When Na3Sc3ZrTe8 (space group No. 166) is calculated with r2SCAN+rVV10, the conventional cell volume (hexagonal axes, 45 atoms) is 1345 Å³. We ran r²SCAN on AcAu2 (space group P6/mmm) and found that its conventional cell volume (3 atoms) is 79.05 Å³. We ran PBEsol on zircon-type hafnium orthosilicate and found that its conventional cell volume is 258.5 Å³ and its number of formula units Z is 4. We ran PBEsol on AuPbBi (space group No. 216) and found that its conventional cell volume (Z = 4) is 333.6 Å³. When ZrNiBi (space group No. 63) is calculated with SCAN+rVV10, the conventional cell volume (12 atoms) is 256.9 Å³. We ran r²SCAN on CeMg8Zn (space group C2/m) and found that its conventional cell volume (40 atoms) is 896.8 Å³. When AuInAsCl (space group No. 156) is calculated with PBE+D3(BJ), the conventional cell volume (Z = 1) is 116.5 Å³. When strontium dioxide (space group No. 63) is calculated with SevenNet-l3i5 (machine-learned potential) (remark: doubtful: it relaxed to a cell whose proportions differ from the given one's by over 8%), the conventional cell volume is 211.7 Å³, the number of formula units Z is 4 and the volume per atom is 17.64 Å³.